Computed values

| Crystal | Symmetry | Functional | Remark | Result |
|---|---|---|---|---|
| Au2Ag5 | C2/m | PET-OMat-S (machine-learned potential) | - | volume of the conventional unit cell 249.6 Å³; number of atoms in the cell 14 |
| palladium selenide Pd5Se4 | P21/c | r2SCAN | - | volume of the conventional unit cell 338.6 Å³; number of formula units Z 2 |
| nickel aluminum oxide Ni2AlO4 | Fd-3m | r2SCAN | - | volume of the conventional unit cell (56 atoms) 529.8 Å³ |
| intermetallic Mn7Sn | Fm-3m | r2SCAN | - | volume of the conventional unit cell 519.8 Å³; number of atoms in the cell 32 |
| Tl3V5O14 | P31m | r2SCAN | - | volume of the conventional unit cell (22 atoms) 348.7 Å³ |
| magnesium cadmium zinc selenide Mg3Cd2ZnSe6 | P3m1 | LDA | - | volume of the conventional unit cell (Z = 1) 302.9 Å³ |
| cobalt platinum nickel silicide CoPt2NiSi4 | Pm | rev-vdW-DF2 | - | volume of the conventional unit cell (8 atoms) 108.9 Å³ |
| UTa3O10 | Fddd | r2SCAN+U | - | volume of the conventional unit cell 1514 Å³; number of formula units Z 8 |
| NaVSi2O6 pyroxene | - | optB86b-vdW | - | volume of the conventional unit cell (Z = 4) 428.8 Å³ |
| magnesium zinc sulfide Mg3ZnS4 | P-43m | PBEsol | - | volume of the conventional unit cell 173.6 Å³; number of formula units Z 1 |
| tin germanide SnGe | Pmma | r2SCAN | - | volume of the conventional unit cell 115.4 Å³; number of formula units Z 2 |
| Ni2Sn | P4/nmm | r2SCAN | - | volume of the conventional unit cell (6 atoms) 85.14 Å³ |
| tin platinum selenide SnPt2Se6 | C2/m | PET-MAD-S 1.6+D3(BJ) (machine-learned potential) | - | volume of the conventional unit cell 421.6 Å³; number of formula units Z 2; volume per atom 23.42 Å³ |
| calcium magnesium copper silicide Ca2MgCu4Si3 | P-4m2 | r2SCAN | - | volume of the conventional unit cell (Z = 1) 168.3 Å³ |
| tantalum molybdenum nitride TaMo7N12 | Cm | r2SCAN | - | volume of the conventional unit cell 440.0 Å³; number of formula units Z 2 |
| Ba2 Po1 Te1 | P4/mmm | optPBE-vdW | - | volume of the conventional unit cell (4 atoms) 182.2 Å³ |
| Li12Au4SO11 | Amm2 | PBEsol | - | volume of the conventional unit cell (56 atoms) 622.0 Å³ |
| Cu1 Ga1 Mg1 S4 Zn1 | I-4 | PBE | - | volume of the conventional unit cell (Z = 2) 328.1 Å³; volume per atom 20.51 Å³ |
| RhIr3S6 | R3 | r2SCAN | - | volume of the conventional unit cell (hexagonal axes, 30 atoms) 491.4 Å³ |
| CaLa2Zn4Si4 | Immm | r2SCAN | - | volume of the conventional unit cell 444.8 Å³; number of atoms in the cell 22 |
| C4 Ge4 Si5 Sn3 | P3m1 | PBEsol | - | volume of the conventional unit cell 281.4 Å³; number of formula units Z 1 |
| cesium lithium magnesium hydride CsLiMgH4 | Cm | r2SCAN | - | volume of the conventional unit cell (Z = 8) 850.6 Å³ |
| strontium niobium oxide SrNb2O4 | Pbcm | HSE06 | - | volume of the conventional unit cell (28 atoms) 370.7 Å³; volume per atom 13.24 Å³ |
| intermetallic Pt3Cu4 | R3m | r2SCAN | - | volume of the conventional unit cell (hexagonal axes) 281.0 Å³; number of atoms in the cell 21 |
| LaAlCO | R-3m | r2SCAN | - | volume of the conventional unit cell (hexagonal axes) 370.1 Å³; number of atoms in the cell 24 |
| Re3Co | P63/mmc | PET-OMat-S (machine-learned potential) | - | volume of the conventional unit cell (8 atoms) 110.7 Å³ |
| Ir2Si | Pnma | HSE06 | - | volume of the conventional unit cell (Z = 4) 159.3 Å³ |
| Be1 Mn4 Se2 Te3 | Cm | SevenNet-l3i5 (machine-learned potential) | not the ground state | volume of the conventional unit cell 555.7 Å³; number of formula units Z 2 |
| Hf2C | Fd-3m | PBEsol | - | volume of the conventional unit cell (Z = 16) 770.8 Å³ |
| lanthanum manganese rhodium phosphide La2MnRh3P4 | P-4m2 | r2SCAN | - | volume of the conventional unit cell (Z = 1) 172.6 Å³ |
| intermetallic SrPdIn2 | Cmcm | r2SCAN | - | volume of the conventional unit cell 395.5 Å³; number of atoms in the cell 16 |
| mercury niobium oxide HgNb2O6 | C2/m | r2SCAN | - | volume of the conventional unit cell (Z = 2) 245.5 Å³ |